When NbRhPt<sub>4</sub> (space group Cmmm, no. 65) is calculated with r2SCAN, the magnetic moment per formula unit is 0.43 μB.
We ran r2SCAN+U on MgZnVO<sub>4</sub> (space group P4<sub>1</sub>22, no. 91) (remark: the magnetic order is undecided) and found that its magnetic moment per formula unit is 0.00 μB.
We ran r2SCAN on Ga4TiIr5O20 (space group Cmmm) and found that its magnetic moment per formula unit is 0.86 μB.
When Cs<sub>3</sub>CrS<sub>3</sub> (space group Cmce, no. 64) is calculated with r2SCAN+rVV10, the magnetic moment per formula unit is 3.00 μB.
When KBaBi (space group P63/mmc) is calculated with r2SCAN+rVV10, the magnetic moment per formula unit is 0.00 μB.
We ran WC on HFeO<sub>2</sub> (space group Cmcm, no. 63) (remark: not the ground state) and found that its magnetic moment per formula unit is 3.98 μB.
We ran r2SCAN on Ba<sub>15</sub>HfZr<sub>4</sub>Ti<sub>12</sub>O<sub>48</sub> (space group P1, no. 1) and found that its magnetic moment per formula unit is 0.00 μB.
When LiMg<sub>3</sub>PbBi (space group Pmm2, no. 25) is calculated with r2SCAN, the magnetic moment per formula unit is 0.00 μB.
When La<sub>2</sub>ZrCo<sub>9</sub> (space group R-3m, no. 166) is calculated with r2SCAN, the magnetic moment per formula unit is 11.48 μB.
We ran r2SCAN on Ta<sub>3</sub>Os (space group P4/mmm, no. 123) and found that its magnetic moment per formula unit is 0.00 μB.
When Cl2 F5 Ru1 (space group P-1) is calculated with r2SCAN+rVV10, the magnetic moment per formula unit is 0.00 μB.
When Mg<sub>2</sub>ZnNiO<sub>4</sub> (space group P2/m, no. 10) is calculated with r2SCAN+U, the magnetic moment per formula unit is 0.00 μB.
When D03 Mg<sub>3</sub>Tb is calculated with r2SCAN (remark: other calculations of this phase find no net moment), the magnetic moment per formula unit is 5.99 μB.
We ran r2SCAN on Sc<sub>4</sub>ZnGa<sub>3</sub> (space group Amm2, no. 38) (remark: the magnetic order is undecided) and found that its magnetic moment per formula unit is 1.33 μB.
We ran r2SCAN on NiIr<sub>3</sub>Pt<sub>3</sub>Au<sub>3</sub> (space group R-3m, no. 166) and found that its magnetic moment per formula unit is 0.00 μB.
When Ba2PaSb3 (space group C2/m) is calculated with r2SCAN+rVV10, the magnetic moment per formula unit is 0.00 μB.
We ran PBE on Pa2U2Sb3 (space group P-4m2) and found that its magnetic moment per formula unit is 0.00 μB.
When NiGaAl (space group F-43m, no. 216) is calculated with r2SCAN, the magnetic moment per formula unit is 0.00 μB.
We ran r2SCAN on Ta<sub>7</sub>Si (space group Pmmm, no. 47) and found that its magnetic moment per formula unit is 0.00 μB.
When ZrAuGa (space group F-43m, no. 216) is calculated with HSE06, the magnetic moment per formula unit is 0.00 μB.
When KAuSe2 (space group P4/mbm) is calculated with r2SCAN+rVV10, the magnetic moment per formula unit is 0.00 μB.
We ran LDA on Co<sub>2</sub>NiCu (space group P4mm, no. 99) and found that its magnetic moment per formula unit is 3.46 μB.
We ran r2SCAN+rVV10 on MgH2Te2 (space group P-3m1) and found that its magnetic moment per formula unit is 0.00 μB.
We ran r2SCAN+rVV10 on BaSr<sub>2</sub>Mn<sub>2</sub>O<sub>8</sub> (space group R3m, no. 160) (remark: another spin order may be lower) and found that its magnetic moment per formula unit is 4.00 μB.